Computed values

Calculations on Lu2V2O7 in P1 with r2SCAN+U and HSE06 (remark: signs depend on the cell's orientation) yield an e11 coefficient of -0.15 C/m2, an e12 coefficient of -0.18 C/m2, an e13 coefficient of 0.40 C/m2, an e14 coefficient of -0.14 C/m2, an e15 coefficient of -0.29 C/m2 and an e16 coefficient of 0.26 C/m2. Calculations on BPSe4 in I-4 with r²SCAN (remark: signs depend on the cell's orientation) yield an e14 coefficient of -0.08 C/m2, an e15 coefficient of 0.07 C/m2, an e31 coefficient of -0.01 C/m2 and an e36 coefficient of 0.02 C/m2. Calculations on Cu6SnWSe8 in F-43m with r²SCAN (remark: signs depend on the cell's orientation) yield an e14 coefficient of -0.03 C/m2. With r2SCAN and HSE06, we obtain for ZnRuSbO6 in P42nm (remark: signs depend on the cell's orientation) an e15 coefficient of -0.04 C/m2, an e31 coefficient of -0.03 C/m2 and an e33 coefficient of -0.31 C/m2. Calculations on HgBeTe2 in Cm with r2SCAN+rVV10 and r2SCAN (remark: signs depend on the cell's orientation) yield an e11 coefficient of 0.10 C/m2, an e12 coefficient of -0.04 C/m2, an e13 coefficient of -0.03 C/m2, an e15 coefficient of 0.06 C/m2, an e24 coefficient of 0.07 C/m2 and an e26 coefficient of 0.00 C/m2. With r2SCAN+rVV10 and r2SCAN, we obtain for Ba2CaBi2 in Cmc21 (remark: signs depend on the cell's orientation) an e15 coefficient of 0.06 C/m2, an e24 coefficient of -0.11 C/m2, an e31 coefficient of 0.16 C/m2, an e32 coefficient of -0.23 C/m2 and an e33 coefficient of 0.22 C/m2. Calculations on Cu3NbTe2Se2 in Cmm2 with r2SCAN+rVV10 and r2SCAN (remark: signs depend on the cell's orientation) yield an e15 coefficient of 0.10 C/m2, an e24 coefficient of -0.13 C/m2, an e31 coefficient of 0.01 C/m2, an e32 coefficient of -0.17 C/m2 and an e33 coefficient of -0.02 C/m2. With r2SCAN+rVV10 and r2SCAN, we obtain for lithium tartrate in C2221 (remark: signs depend on the cell's orientation) an e14 coefficient of 0.09 C/m2, an e25 coefficient of -0.05 C/m2 and an e36 coefficient of -0.04 C/m2. With r2SCAN and PBEsol+U, we obtain for MnSc2Se2S2 in Cm (remark: signs depend on the cell's orientation) an e31 coefficient of 0.06 C/m2, an e32 coefficient of 0.12 C/m2, an e33 coefficient of -0.04 C/m2 and an e35 coefficient of -0.10 C/m2. With r2SCAN+U and HSE06, we obtain for BaTmFe4O7 in P21 (remark: signs depend on the cell's orientation) an e34 coefficient of -0.70 C/m2 and an e36 coefficient of -0.43 C/m2. With r²SCAN, we obtain for AgAlSeS in Cc (remark: signs depend on the cell's orientation) an e11 coefficient of -0.06 C/m2, an e12 coefficient of 0.03 C/m2, an e13 coefficient of 0.02 C/m2, an e15 coefficient of -0.30 C/m2, an e24 coefficient of 0.32 C/m2 and an e26 coefficient of 0.04 C/m2. With r²SCAN, we obtain for MgZrPt2Sb2 in I-42d (remark: signs depend on the cell's orientation) an e14 coefficient of 0.19 C/m2 and an e36 coefficient of 0.29 C/m2. Calculations on Ag3CrO4F in P-43m with r²SCAN (remark: signs depend on the cell's orientation) yield an e14 coefficient of 0.66 C/m2. With r2SCAN+rVV10 and r2SCAN, we obtain for Ba2YGaS5 in Cmc21 (remark: signs depend on the cell's orientation) an e15 coefficient of 0.05 C/m2, an e24 coefficient of 0.04 C/m2, an e31 coefficient of 0.01 C/m2, an e32 coefficient of 0.29 C/m2 and an e33 coefficient of -0.12 C/m2. With r²SCAN, we obtain for ScAl7N8 in Cm (remark: signs depend on the cell's orientation) an e11 coefficient of 1.70 C/m2, an e12 coefficient of -0.62 C/m2, an e13 coefficient of -0.61 C/m2, an e15 coefficient of 0.01 C/m2, an e24 coefficient of 0.09 C/m2 and an e26 coefficient of -0.28 C/m2. Calculations on CaMg2SbAs in P3m1 with r2SCAN+rVV10 and r2SCAN (remark: signs depend on the cell's orientation) yield an e15 coefficient of -0.06 C/m2, an e22 coefficient of 0.06 C/m2, an e31 coefficient of -0.03 C/m2 and an e33 coefficient of -0.02 C/m2.